Calculated properties

manganese metastannate in No. 15 | r²SCAN+U | mean Bader basin volume (Mn): 11.0 Å³ | mean Bader basin volume (Sn): 10.3 Å³ | mean Bader basin volume (O): 15.0 Å³
Au₇In₈SbSe₁₆ in No. 6 | HSEsol | calculated least direct gap: 1.84 eV | calculated band gap with spin-orbit coupling: 1.65 eV | density: 6.57 g/cm³ | energy above competing phases: 41 meV/atom
Rb2Mg3F8 in C2/m | r2SCAN | electrons per atom (filled shells, Rb 4p): 6.0 | band centre from the valence band top (filled shells, Rb 4p): -6.70 eV | electrons per atom (filled shells, F 2p): 5.8 | band centre from the valence band top (filled shells, F 2p): -1.15 eV
Sr₂Ir₃InSn₄ in No. 115 | r2SCAN | mean Bader basin volume (Sr): 19.1 Å³ | mean Bader basin volume (Ir): 28.1 Å³ | mean Bader basin volume (In): 22.2 Å³ | mean Bader basin volume (Sn): 22.4 Å³
Ca₃TcO₆ in No. 148 | r2SCAN | field gradient Vzz (Ca): -2.45 ×10²¹ V/m² | field gradient's asymmetry (Ca): 0.33 | quadrupole coupling size (Ca): 2.41 MHz | highest NQR line (Ca): 0.512 MHz
BaAgZnAl₂ in No. 44 | PBEsol | volume: 22 Å³/atom
HfSSe on SnS | r²SCAN+rVV10 with HSE06 band edges (remark: this method failed a lab check: barrier for holes) | hole barrier from the lower sheet into the upper: 0.897 eV
Pt2RhS6 in C2/m | r²SCAN+rVV10 | elastic constant (C44): 45.2 GPa | elastic constant (C55): 8.1 GPa | elastic constant (C66): 6.1 GPa | elastic constant (C15): -7.0 GPa | elastic constant (C25): 10.9 GPa | elastic constant (C35): 22.8 GPa
ScNi₂Si₂ in No. 139 | r2SCAN | phonon energy below which half of the resistivity at 77 K lies: 18 meV
Zr₃Sn₄Sb₂ in No. 5 | r2SCAN | mean Bader basin volume (Zr): 16.6 Å³ | mean Bader basin volume (Sn): 25.2 Å³ | mean Bader basin volume (Sb): 27.2 Å³
ScTaMn4 in R3m, double counting: fixed, bands: pbesol, kelvin: 600 | PBEsol+DMFT at 600 K with a fixed double counting | magnetic ions' share of the states at the poorer edge of the gap by DMFT, taken as 0 if there is no gap or a wide band sets it: 0.00 %
Sr2MnNi3Ge4 in P-4m2 | r2SCAN | field gradient Vzz (Sr): 1.48 ×10²¹ V/m² | field gradient's asymmetry (Sr): 0.01 | quadrupole coupling size (Sr): 10.9 MHz | highest NQR line (Sr): 1.82 MHz | field gradient Vzz (Mn): 1.88 ×10²¹ V/m² | field gradient's asymmetry (Mn): 0.00